formula  symmetry  case  functional  remark  result
monoclinic HfO2  P21/c  C on O's site next to Ca on Hf's site  HSE06 hybrid DFT  the host may rearrange around C_O–Ca_Hf(+4); shallow levels aren't counted  q_max (most positive stable charge) 4 e
diamond cubic Si  -  Se_Si–Nᵢ pair  r2SCAN meta-GGA  -  binding energy (positive = bound) for Se_Si⁺¹ + Nᵢ⁰ ⇌ (Se_Si-Nᵢ)⁺¹ 1.55 eV
Sr₂PdAuGa₄  Amm2  -  r2SCAN meta-GGA  -  N(E_F) 0.39 per eV per atom
Cs₂AmBr₆  P3̄m1  -  r2SCAN+rVV10  -  magnitude of the Br quadrupole coupling constant 136 MHz; frequency of the uppermost Br NQR line 68.4 MHz
Co₄Ir₅  I4/mmm  -  r2SCAN meta-GGA  -  logarithmic derivative of the magnetic moment with respect to volume 1.27; bulk modulus 260 GPa
Zr6CO2  P-31m  -  r2SCAN meta-GGA  metallic, and in good metals electrons carry most of the heat  B/G ratio 2.44; longitudinal elastic wave velocity (v_l) 6.18 km s⁻¹; transverse sound velocity 3.18 km s⁻¹; Debye-averaged speed of sound 3.56 km s⁻¹; T_Debye 419 K; glass limit of κ_lat 1.1 W/(m·K)
C₂₆H₂₂N₆  P1̄  -  r2SCAN + spin-orbit coupling  -  magnitude of the valence-band spin splitting 0.00 meV; valence-band spin-splitting constant 0.00 eV Å; spin splitting Δ_CB 0.00 meV; spin-splitting coefficient α for conduction electrons 0.00 eV Å
Al3GaSe6  Cm  -  HSE06 hybrid DFT  -  hole eff. mass (directional harmonic avg.) 0.555 m_e; Ga₂Se₃–Al₂Se₃ mixing energy (I41md endmembers as reference) 0.974 meV atom⁻¹
TiIr1.5Zn1.5  Pm-3m  random alloy  r2SCAN meta-GGA  -  mean first-shell distance R for Ti–Ir pairs 2.69 Å; mean first-shell distance R for Ti–Zn pairs 2.78 Å; mean separation between nearest-neighbor iridium atoms 2.77 Å; mean first-shell distance R for Ir–Zn pairs 2.70 Å; mean separation between nearest-neighbor zinc atoms 2.73 Å
BaPd2O3  I41/amd  -  r2SCAN meta-GGA  -  highest lattice vibrational frequency 680 cm⁻¹; highest Γ-point LO phonon wavenumber 680 cm⁻¹; average phonon frequency 297 cm⁻¹; Debye temperature θ_D from the average phonon frequency 570 K; largest gap in the phonon spectrum 141 cm⁻¹; zero-point vibrational energy (ZPVE) 55.2 meV atom⁻¹
NbSnS₂Se₂  P3̄m1  -2.4% biaxial strain in the (0001) plane  HSE06+D3(BJ)  -  N(E) within ~0.2 eV of E_F 0.269 states/eV per atom; energy relative to the unstrained structure 14.67 meV atom⁻¹; average of the two in-plane principal stresses (tension taken as positive) -4.840 GPa
ZrGe on α-Ga2O3(11-20)  -  -  r2SCAN with HSE06 band edges  this method failed its lab check  Schottky barrier Φ_n 0.64 eV; Schottky barrier Φ_p 3.99 eV
β-SrHfS₃  -  -  r2SCAN shifted to the HSE06 gap  -  computed blueshift of the absorption onset from the bandgap 0.98 eV; direct optical absorption onset E_onset at 10 μm⁻¹ 3.43 eV; absorption coefficient at 589 nm from direct transitions 0.27 per μm; theoretical maximum power conversion efficiency of a 0.5 μm thick solar cell from direct absorption 10.3 %
Li₂Te(111) contacted by RuO₂(100), coincidence cell 3  -  -  r2SCAN+rVV10 with HSE06 band edges  this method failed a lab check: a barrier's change between two metals on one substrate  Schottky barrier Φ_n 2.75 eV; Schottky barrier Φ_p 0.168 eV
FrCl  Pm3̄m  -  r2SCAN+rVV10  -  atomic volume 36.3 A^3/atom
Mg₅Ag₆Zn  Immm  -  r2SCAN meta-GGA  -  average volume of magnesium atoms by Bader partitioning 6.2 Å^3; average volume of silver atoms by Bader partitioning 27.5 Å^3; average volume of zinc atoms by Bader partitioning 14.9 Å^3